formula & space group & method & result \\
\hline
Sr$_3$Y$_4$S$_8$ & #12 & r2SCAN+rVV10 & n(Y 4d) per atom summed over filled states 1.9; n(S 3p) per atom summed over filled states 5.0; band center ε_3p − E$_F$ of occupied S states -4.40 eV \\
Fr2K2OI2 & I4/mmm & r2SCAN+rVV10 & n(K 3p) per atom summed over filled states 6.0; occupied K 3p band centre relative to the VBM -13.92 eV; n(O 2p) per atom summed over filled states 5.4; occupied O 2p band centre relative to the VBM -0.28 eV; n(I 5p) per atom summed over filled states 5.7; occupied I 5p band centre relative to the VBM -3.18 eV \\
Pb$_2$MnPuO$_6$ & #12 & r2SCAN+U & n(Pb 6s) per atom summed over filled states 1.8; occupied Pb 6s band centre relative to the VBM -5.72 eV; n(Pb 6p) per atom summed over filled states 0.9; occupied Pb 6p band centre relative to the VBM -3.19 eV; n(Mn 3d) per atom summed over filled states 4.9; occupied Mn 3d band centre relative to the VBM -3.47 eV \\
LiBiIn2Cl6 & P21/c & r2SCAN+rVV10 & n(Cl 3p) per atom summed over filled states 5.5; occupied Cl 3p band centre relative to the VBM -2.60 eV \\
Ca$_2$PdRuO$_6$ & #12 & r²SCAN & n(Pd 4d) per atom summed over filled states 8.1; band center ε_4d − E$_F$ of occupied Pd states -4.24 eV; n(Ru 4d) per atom summed over filled states 5.7; band center ε_4d − E$_F$ of occupied Ru states -4.67 eV; n(O 2p) per atom summed over filled states 5.0; band center ε_2p − E$_F$ of occupied O states -3.99 eV \\
ordered Ba$_{0.5}$Ca$_{0.5}$Mg$_5$ & #47 & r²SCAN & n(Ba 5p) per atom summed over filled states 6.0; band center ε_5p − E$_F$ of occupied Ba states -13.93 eV \\
ZnFeSiO$_4$ & #63 & r2SCAN+U & n(Zn 3d) per atom summed over filled states 9.9; occupied Zn 3d band centre relative to the VBM -6.33 eV; n(Fe 3d) per atom summed over filled states 6.2; occupied Fe 3d band centre relative to the VBM -3.34 eV; n(Si 3p) per atom summed over filled states 0.9; occupied Si 3p band centre relative to the VBM -6.24 eV \\
BiSnSe & Cm & r2SCAN+rVV10 & n(Sn 5p) per atom summed over filled states 1.9; n(Se 4p) per atom summed over filled states 4.5; band center ε_4p − E$_F$ of occupied Se states -3.47 eV \\
Ag$_5$In & #12 & r²SCAN & n(Ag 4d) per atom summed over filled states 9.8; band center ε_4d − E$_F$ of occupied Ag states -4.98 eV; n(In 5s) per atom summed over filled states 1.4; band center ε_5s − E$_F$ of occupied In states -6.09 eV; n(In 5p) per atom summed over filled states 2.8; band center ε_5p − E$_F$ of occupied In states -3.23 eV \\
Pb$_4$FeSb$_3$O$_{13}$ & #160 & r2SCAN+U & n(Sb 5s) per atom summed over filled states 0.7; occupied Sb 5s band centre relative to the VBM -8.46 eV; n(Sb 5p) per atom summed over filled states 1.1; occupied Sb 5p band centre relative to the VBM -5.08 eV; n(O 2p) per atom summed over filled states 5.0; occupied O 2p band centre relative to the VBM -2.70 eV \\
Rh$_3$PdAl$_4$ & #123 & r²SCAN & n(Rh 4d) per atom summed over filled states 8.5; band center ε_4d − E$_F$ of occupied Rh states -3.42 eV; n(Pd 4d) per atom summed over filled states 9.4; band center ε_4d − E$_F$ of occupied Pd states -4.16 eV; n(Al 3p) per atom summed over filled states 2.1; band center ε_3p − E$_F$ of occupied Al states -4.65 eV \\
Na3Ce2CrS6 & C2/m & r²SCAN & n(Ce 5d) per atom summed over filled states 1.7; n(Ce 4f) per atom summed over filled states 1.2; band center ε_4f − E$_F$ of occupied Ce states -0.43 eV; n(Cr 3d) per atom summed over filled states 4.6; band center ε_3d − E$_F$ of occupied Cr states -3.42 eV; n(S 3p) per atom summed over filled states 4.8 \\
Y$_2$Pt$_3$GeSi$_4$ & #115 & r²SCAN & n(Y 4d) per atom summed over filled states 2.2; band center ε_4d − E$_F$ of occupied Y states -3.05 eV; n(Pt 5d) per atom summed over filled states 8.9; band center ε_5d − E$_F$ of occupied Pt states -4.77 eV; n(Ge 4s) per atom summed over filled states 1.4; band center ε_4s − E$_F$ of occupied Ge states -8.93 eV \\
VMnPd$_3$ & #15 & r²SCAN & n(V 3d) per atom summed over filled states 3.8; band center ε_3d − E$_F$ of occupied V states -1.67 eV; n(Mn 3d) per atom summed over filled states 5.5; band center ε_3d − E$_F$ of occupied Mn states -3.06 eV; n(Pd 4d) per atom summed over filled states 9.3; band center ε_4d − E$_F$ of occupied Pd states -3.24 eV \\
NiPt$_9$Ga$_2$ & #123 & r²SCAN & n(Ga 4p) per atom summed over filled states 2.1; band center ε_4p − E$_F$ of occupied Ga states -5.07 eV \\
Ti$_3$CoIr$_2$ & #65 & r²SCAN & n(Ti 3d) per atom summed over filled states 2.9; band center ε_3d − E$_F$ of occupied Ti states -2.86 eV; n(Co 3d) per atom summed over filled states 7.7; band center ε_3d − E$_F$ of occupied Co states -2.81 eV; n(Ir 5d) per atom summed over filled states 7.9; band center ε_5d − E$_F$ of occupied Ir states -4.04 eV \\
Ta$_4$FeGa & #124 & r²SCAN & n(Ga 4p) per atom summed over filled states 2.6; band center ε_4p − E$_F$ of occupied Ga states -3.35 eV \\
PtAgZn$_2$ & #123 & r²SCAN & n(Pt 5d) per atom summed over filled states 9.3; band center ε_5d − E$_F$ of occupied Pt states -3.79 eV; n(Ag 4d) per atom summed over filled states 9.9; band center ε_4d − E$_F$ of occupied Ag states -5.52 eV; n(Zn 3d) per atom summed over filled states 10; band center ε_3d − E$_F$ of occupied Zn states -7.82 eV \\
LaScMnGe2 & I-4m2 & r²SCAN & n(La 5d) per atom summed over filled states 2.1; band center ε_5d − E$_F$ of occupied La states -2.16 eV; n(La 4f) per atom summed over filled states 0.2; band center ε_4f − E$_F$ of occupied La states -1.39 eV; n(Sc 3d) per atom summed over filled states 1.9; band center ε_3d − E$_F$ of occupied Sc states -1.72 eV \\
KSrAsO$_4$ & #19 & r²SCAN & n(K 3p) per atom summed over filled states 6.0; occupied K 3p band centre relative to the VBM -11.27 eV; n(As 4s) per atom summed over filled states 0.5; occupied As 4s band centre relative to the VBM -7.39 eV; n(As 4p) per atom summed over filled states 1.2; occupied As 4p band centre relative to the VBM -3.95 eV \\
CsCl-type YAl & - & r²SCAN & n(Y 4d) per atom summed over filled states 2.2; band center ε_4d − E$_F$ of occupied Y states -2.19 eV; n(Al 3p) per atom summed over filled states 2.1; band center ε_3p − E$_F$ of occupied Al states -2.30 eV \\
AgMn$_2$Cl$_6$ & #162 & r2SCAN+U & n(Ag 4d) per atom summed over filled states 9.7; band center ε_4d − E$_F$ of occupied Ag states -2.63 eV; n(Mn 3d) per atom summed over filled states 5.1; band center ε_3d − E$_F$ of occupied Mn states -3.36 eV; n(Cl 3p) per atom summed over filled states 5.6; band center ε_3p − E$_F$ of occupied Cl states -2.71 eV \\
La$_7$Ga$_3$N$_2$ & #65 & r²SCAN & n(La 5d) per atom summed over filled states 1.9; band center ε_5d − E$_F$ of occupied La states -1.68 eV; n(La 4f) per atom summed over filled states 0.2; band center ε_4f − E$_F$ of occupied La states -1.74 eV; n(Ga 4s) per atom summed over filled states 1.3; band center ε_4s − E$_F$ of occupied Ga states -5.60 eV \\
MgZn$_6$Al$_2$ & #71 & r²SCAN & n(Zn 3d) per atom summed over filled states 10; band center ε_3d − E$_F$ of occupied Zn states -8.04 eV; n(Al 3p) per atom summed over filled states 3.1; band center ε_3p − E$_F$ of occupied Al states -4.39 eV \\
OsBr$_5$Cl & #2 & r2SCAN+rVV10 & n(Os 5d) per atom summed over filled states 6.3; occupied Os 5d band centre relative to the VBM -3.39 eV; n(Br 4p) per atom summed over filled states 5.1; occupied Br 4p band centre relative to the VBM -2.99 eV; n(Cl 3p) per atom summed over filled states 5.3; occupied Cl 3p band centre relative to the VBM -3.03 eV \\
Ta$_3$V$_4$Sn & #123 & r²SCAN & n(Sn 5p) per atom summed over filled states 3.2; band center ε_5p − E$_F$ of occupied Sn states -3.67 eV \\
Tl2Ba4Cu2HgO10 & I4/mmm & r2SCAN+U & n(Tl 6s) per atom summed over filled states 1.0; occupied Tl 6s band centre relative to the VBM -6.74 eV; n(Tl 6p) per atom summed over filled states 0.7; occupied Tl 6p band centre relative to the VBM -4.29 eV; n(Ba 5p) per atom summed over filled states 5.9; occupied Ba 5p band centre relative to the VBM -11.51 eV \\
YMgPt2Ga4 & Amm2 & r²SCAN & n(Ga 4p) per atom summed over filled states 2.3; band center ε_4p − E$_F$ of occupied Ga states -3.50 eV \\
Sc$_3$CuGa$_2$ & #123 & r²SCAN & n(Ga 4p) per atom summed over filled states 2.5; band center ε_4p − E$_F$ of occupied Ga states -2.52 eV \\
spinel Y2CdSe4 & Fd-3m & r2SCAN+rVV10 & n(Y 4d) per atom summed over filled states 1.7; n(Cd 4d) per atom summed over filled states 10; occupied Cd 4d band centre relative to the VBM -7.95 eV; n(Se 4p) per atom summed over filled states 4.9; occupied Se 4p band centre relative to the VBM -1.77 eV \\
GdB$_3$O$_6$ & #15 & r²SCAN & n(Gd 5d) per atom summed over filled states 1.1; occupied Gd 5d band centre relative to the VBM -3.20 eV; n(Gd 4f) per atom summed over filled states 7.1; occupied Gd 4f band centre relative to the VBM -2.64 eV; n(B 2p) per atom summed over filled states 1.1; occupied B 2p band centre relative to the VBM -5.52 eV \\
CoThI & P-3m1 & r2SCAN+rVV10 & n(Co 3d) per atom summed over filled states 7.8; band center ε_3d − E$_F$ of occupied Co states -2.11 eV; n(Th 6d) per atom summed over filled states 2.8; band center ε_6d − E$_F$ of occupied Th states -2.77 eV; n(Th 5f) per atom summed over filled states 0.5; band center ε_5f − E$_F$ of occupied Th states -2.13 eV \\